DFT results

ilmenite NaBiO3 [R-3, no. 148] / r2SCAN / magnitude of the Bi quadrupole coupling constant: 106 MHz / maximum bismuth nuclear quadrupole resonance (NQR) frequency: 17.7 MHz / electric field gradient Vzz at O: -10.3 ×10²¹ V/m² / O-site field-gradient asymmetry parameter: 0.88 / magnitude of the O quadrupole coupling constant: 6.37 MHz / maximum oxygen nuclear quadrupole resonance (NQR) frequency: 1.72 MHz
LaCu2In2 [I4/mmm, no. 139] / r2SCAN / magnitude of the Cu quadrupole coupling constant: 10.9 MHz / maximum copper nuclear quadrupole resonance (NQR) frequency: 5.46 MHz / electric field gradient Vzz at In: -8.18 ×10²¹ V/m² / In-site field-gradient asymmetry parameter: 0.00 / magnitude of the In quadrupole coupling constant: 153 MHz / maximum indium nuclear quadrupole resonance (NQR) frequency: 25.4 MHz
ScZnGaGe [Pmmm, no. 47] / r2SCAN / magnitude of the Zn quadrupole coupling constant: 6.40 MHz / maximum zinc nuclear quadrupole resonance (NQR) frequency: 1.71 MHz / electric field gradient Vzz at Ga: 5.77 ×10²¹ V/m² / Ga-site field-gradient asymmetry parameter: 1 / magnitude of the Ga quadrupole coupling constant: 23.8 MHz / maximum gallium nuclear quadrupole resonance (NQR) frequency: 13.8 MHz
NaCuHfSeS2 [Cmcm, no. 63] / r2SCAN / magnitude of the Cu quadrupole coupling constant: 6.84 MHz / maximum copper nuclear quadrupole resonance (NQR) frequency: 3.50 MHz / electric field gradient Vzz at Hf: 13.6 ×10²¹ V/m² / Hf-site field-gradient asymmetry parameter: 0.15 / magnitude of the Hf quadrupole coupling constant: 1109 MHz / maximum hafnium nuclear quadrupole resonance (NQR) frequency: 237 MHz
RbCaBi [P4/nmm, no. 129] / r2SCAN+rVV10 / magnitude of the Ca quadrupole coupling constant: 1.39 MHz / maximum calcium nuclear quadrupole resonance (NQR) frequency: 0.297 MHz / electric field gradient Vzz at Bi: 9.52 ×10²¹ V/m² / Bi-site field-gradient asymmetry parameter: 0.00 / magnitude of the Bi quadrupole coupling constant: 97.1 MHz / maximum bismuth nuclear quadrupole resonance (NQR) frequency: 16.2 MHz
HfTaCAs [P63mc, no. 186] / r2SCAN / magnitude of the Ta quadrupole coupling constant: 428 MHz / maximum tantalum nuclear quadrupole resonance (NQR) frequency: 91.7 MHz / electric field gradient Vzz at C: 0.08 ×10²¹ V/m² / C-site field-gradient asymmetry parameter: 0.00 / electric field gradient Vzz at As: -2.27 ×10²¹ V/m² / As-site field-gradient asymmetry parameter: 0.00
SrPt2InGe [P4/nmm, no. 129] / r2SCAN / magnitude of the In quadrupole coupling constant: 96.5 MHz / maximum indium nuclear quadrupole resonance (NQR) frequency: 16.1 MHz / electric field gradient Vzz at Ge: -3.43 ×10²¹ V/m² / Ge-site field-gradient asymmetry parameter: 0.00 / magnitude of the Ge quadrupole coupling constant: 16.3 MHz / maximum germanium nuclear quadrupole resonance (NQR) frequency: 2.71 MHz
SrGeWO6 [P312, no. 149] / r2SCAN / magnitude of the O quadrupole coupling constant: 2.56 MHz / maximum oxygen nuclear quadrupole resonance (NQR) frequency: 0.736 MHz